DFT results

## NdSF in P4/nmm
r2SCAN meta-GGA results
CBM effective mass: 0.40 m_0

## La2YCu2Al7 in No. 166
r2SCAN meta-GGA results
unscreened Drude plasma energy: 3.58 eV
minimum Drude plasma frequency over polarization directions: 3.15 eV
lowest plasmon frequency: 13.61 eV
plasmonic figure of merit −ε′/ε″ at 633 nm: 0.06
solar energy absorption of an opaque layer: 37 %
daylight transmission at 10 nm thickness: 14 %

## VGaF3 in No. 221
r2SCAN meta-GGA results
ΔEf: -2.41 eV atom⁻¹

## Sc6Ir5 in No. 71
HSE06 hybrid DFT results
volume per atom: 17.8 Å3/atom

## FeNi2Pt in No. 123
r2SCAN meta-GGA results
Fermi-level DOS including spin-orbit effects: 0.55 per eV per atom
atomization energy per atom with SOC: 4.96 eV atom⁻¹

## Cu0.5Mg0.5WO4 in No. 13, random solid solution
r2SCAN meta-GGA results
enthalpy of mixing: 7.9 meV/atom
regular-solution interaction parameter: 0.190 eV per shared site
spin magnetisation per atom: 0.00 μB/atom
mass per unit volume: 7.38 g/cc
volume in excess of the Vegard's law prediction: -0.8 %

## B_Si at the WSi2(110)/Si(111) interface, at a coverage of 0.49 × 10¹⁴ atoms cm⁻²
r2SCAN meta-GGA results
remark: the contact is strongly strained; the reference site may not be converged; an idealized interface; this method failed its lab check
interface segregation energy E_seg with respect to bulk Si: -1.20 eV
ΔE_seg (WSi2 bulk → interface): -1.62 eV

## Sc3As in No. 62
r2SCAN meta-GGA results
plasma frequency ωp: 1.05 eV
r.m.s. Fermi speed: 1.44 ×10⁵ m/s
product of resistivity and mean free path: 68.9 ×10⁻¹⁶ Ω m²
ħω_p,min: 0.87 eV
max. plasma freq.: 1.29 eV
product of bulk resistivity and mean free path (ρ0λ) along the optimal axis: 45.1 ×10⁻¹⁶ Ω m²

## Sc6Ge2AsTe3 in C2/m
r2SCAN meta-GGA results
44 component of the elastic stiffness tensor in Voigt notation: 67.9 GPa
55 component of the elastic stiffness tensor in Voigt notation: 45.1 GPa
66 component of the elastic stiffness tensor in Voigt notation: 40.2 GPa
15 component of the elastic stiffness tensor in Voigt notation: 12.5 GPa
25 component of the elastic stiffness tensor in Voigt notation: -6.3 GPa
35 component of the elastic stiffness tensor in Voigt notation: -4.7 GPa

## CrCo3 in No. 139
r2SCAN meta-GGA results
ΔEf: 0.17 eV atom⁻¹

## CaMg6Ga in No. 38
r2SCAN meta-GGA results
imaginary part of the dielectric constant due to interband transitions at 3 eV: 4.7
imaginary part of the dielectric constant due to interband transitions at 5 eV: 1.7

## Cu2CrCl6 in P-1
r²SCAN+U+rVV10 results
m(Cu): -0.34 Bohr magnetons
m(Cr): 2.75 Bohr magnetons